compound	symmetry	method	result
MnCoNiLi$_{3}$O$_{6}$	C2	r2SCAN+U	effective mass of electrons in the [101] direction 2.0 m0; conduction-band effective mass along b 31 m0; effective mass of electrons in the [10−1] direction 33 m0
Ga$_{2}$SrTe$_{2}$Se$_{2}$	Cccm	HSEsol	atomic volume 29 Å³ per atom